| Crystal | Space group | Theory | Result |
|---|---|---|---|
| BaGaSiH | Cm | PET-OMAD-S (machine-learned potential) | volume of the conventional unit cell 160.0 Å³; number of atoms in the cell 8; volume per atom 20.00 Å³ |
| YOAt | C2/m | HSE06+D3 | unit-cell volume 615.1 Å³; number of atoms in the cell 24 |
| InAlN2 | Pna2_1 | r2SCAN | conventional cell volume 203.5 Å³; number of formula units Z 4 |
| Hf2Zr2CN3 | P4/mmm | r2SCAN-L | cell volume 96.39 Å³; number of formula units Z 1 |
| Li2AgPb | F-43m | PBEsol | unit cell volume 291.1 Å³; number of atoms in the cell 16 |
| Lu2Pt6B | P4/mmm | r2SCAN | volume of the unit cell 144.1 Å³; number of atoms in the cell 9 |
| In2STe2 | Imm2 | PBEsol | unit cell volume (10 atoms) 320.7 Å³; volume per atom 32.07 Å³ |
| Ta2Nb3CN4 | I4/mmm | PBEsol | conventional cell volume (Z = 2) 212.6 Å³ |
| BaSnS3 | P2_12_12_1 | HSE06 | unit cell volume 603.0 Å³; number of atoms in the cell 20 |
| Ca4Zr3O10 | I4/mmm | PBEsol | cell volume V (Z = 2) 472.0 Å³ |
| Nb3Sb | Pm-3n | PET-MAD-S 1.6 (machine-learned potential) | conventional cell volume (8 atoms) 148.0 Å³; volume per atom 18.50 Å³ |
| SnGeO4 | Cmmm | SevenNet-0 (machine-learned potential) | unit cell volume 133.8 Å³; number of formula units Z 2 |